Computed values

PBEsol+DMFT at 600 K with no U on the anions run on spinel Rh2MnO4, double counting: following, bands: pbesol, kelvin: 600, wavelength: 633 finished: energy gap of the paramagnetic state in the DFT+DMFT calculation of optical properties = 1.6 eV, DMFT reflectance at 633 nm = 29 %, α_DMFT(λ = 633 nm) = 8.8 per μm, DMFT absorption onset (α = 5 μm⁻¹) in the insulating state = 1.8 eV, solar absorptance αs of the 200 nm insulating film (DMFT) = 47 %